Simulation summary

Within r2SCAN+rVV10, InTe2 [P-3m1] is found to have a unit cell volume (3 atoms) of 90.18 Å³ and a volume per atom of 30.06 Å³.
Within DFT (PBE), wurtzite CdS is found to have a unit cell volume of 104.2 Å³ and a number of formula units Z of 2.